Crystal; Space group; Case; Theory; Remark; Result; expt.
Ta12MoO33; #5; -; HSE06; -; formation energy -2.87 eV per atom; -
Ce3Co11B4; #191; -; r2SCAN; -; magnetisation 0.40 T; saturation moment per atom 0.271 μB (20 K, neutron diffraction)
HfPdGa2; #63; -; r2SCAN; -; "plasma frequency 4.17 eV; rms Fermi velocity 4.93 ×10⁵ m/s; resistivity times mean free path 16.9 ×10⁻¹⁶ Ω m²; lowest plasma frequency 3.44 eV; highest plasma frequency 4.68 eV; resistivity times mean free path along best axis 13.0 ×10⁻¹⁶ Ω m²"; -
Ag2SnTe3; Cmc21; electrons; r2SCAN+SOC; The undoped crystal's own electrons and holes change the coefficient by 10 μV/K or more up to 10¹⁹ per cm³ at 600 K and up to 10²⁰ at 900 K, and the second set's often at heavier doping and lower temperature too. Those values hang on the gap, and on giving electrons and holes the same relaxation time. r2SCAN usually makes a gap too narrow. HSE06 gives these bands a gap of 0.38 eV; "Seebeck coefficient at 900 K (doping 1e+18 per cm³) -50 μV/K; Seebeck coefficient at 900 K (doping 1e+19 per cm³) -91 μV/K; Seebeck coefficient at 900 K (doping 1e+20 per cm³) -193 μV/K; Seebeck coefficient at 900 K (doping 1e+21 per cm³) -92 μV/K"; -